Q: What does DD-RSH-CAM+SOC give for triclinic C<sub>14</sub>H<sub>10</sub>In<sub>2</sub>Cl<sub>4</sub>O<sub>4</sub> [P-1, #2] (using the C<sub>14</sub>H<sub>10</sub>Al<sub>2</sub>Cl<sub>4</sub>O<sub>4</sub> cell parameters)?
A: The theoretical minimum direct energy gap is 5.861 eV.

Task: estimate the r2SCAN+rVV10 result for Pt3SnBi5 [P2/m].
Answer: plasma frequency 4.00 eV, Fermi-surface rms average of v<sub>F</sub> 7.12 ×10⁵ m/s, ρλ 23.3 ×10⁻¹⁶ Ω m², smallest principal plasma frequency 3.24 eV, plasma frequency along the direction where it is highest 4.74 eV and product of resistivity and electron mean free path along the most favourable axis 16.6 ×10⁻¹⁶ Ω m²

Task: estimate the r2SCAN+rVV10 result for monoclinic ZrRb<sub>2</sub>Br<sub>4</sub>F<sub>2</sub> [C2/m, #12].
Answer: E(VB) − E(VB−1) 0.31 eV

Q: What does HSE06 give for monoclinic Co<sub>4</sub>Ca<sub>7</sub>Na<sub>5</sub>N<sub>12</sub> [Pm, #6]?
A: The theoretical minimum direct band gap is 1.45 eV.

Task: estimate the r²SCAN result for monoclinic OsFeSi<sub>2</sub> [P2<sub>1</sub>, #4].
Answer: ρ<sub>calc</sub> 10.11 g cm⁻³, energy relative to competing phases 56 meV/atom, cohesion energy 5.85 eV atom⁻¹ and D(E<sub>F</sub>) 0.28 per eV per atom

Task: estimate the GGA-PBEsol result for orthorhombic BaSBr [Immm, #71].
Answer: theoretical minimum direct energy gap 2.298 eV

Task: estimate the r²SCAN result for 6H-Ru<sub>2</sub>ZnBa<sub>3</sub>O<sub>9</sub> (temperature: 600 K).
Answer: lattice thermal conductivity κ<sub>L</sub> in the a direction 1.7 W m⁻¹ K⁻¹, b-axis lattice thermal conductivity 1.7 W m⁻¹ K⁻¹ and LTC along the c-axis 1.8 W m⁻¹ K⁻¹

Q: What does r²SCAN give for triclinic Y<sub>2</sub>GeO<sub>7</sub>C [P-1, #2] (temperature: 300 K)?
A: The lattice contribution to the thermal conductivity along a within one grain of size 100 nm is 3.0 W m⁻¹ K⁻¹, the intragrain lattice thermal conductivity along b for a grain size of 100 nm is 2.6 W m⁻¹ K⁻¹ and the c-axis lattice thermal conductivity of a single 100 nm grain is 2.6 W m⁻¹ K⁻¹.